Simulation summary

GGA-PBEsol gives CaNiCu (Imma) a cell volume V (Z = 4) of 185.8 Å³ and a volume per atom of 15.49 Å³.

r²SCAN gives Ba2TeO5 (Pnma) a cell volume of 496.3 Å³ and a number of formula units Z of 4.

r²SCAN gives MgGa2S3Te (P1) a unit cell volume (Z = 1) of 173.6 Å³.

r²SCAN gives Sc3Sb2S (P-3m1) a cell volume V (Z = 1) of 136.1 Å³ and a volume per atom of 22.68 Å³.

WC predicts that 4H-ZnS has a unit cell volume of 153.6 Å³ and a number of atoms in the cell of 8.

vdW-DF-cx gives CrB-type ScSi (Cmcm) a volume of the unit cell (Z = 4) of 142.2 Å³.

r²SCAN predicts that Mg2GeO4 (Fd-3m) has a cell volume V (56 atoms) of 561.1 Å³.

r²SCAN predicts that MgZr5Ru6 (Immm) has a cell volume V of 405.6 Å³, a number of atoms in the cell of 24 and a volume per atom of 16.90 Å³.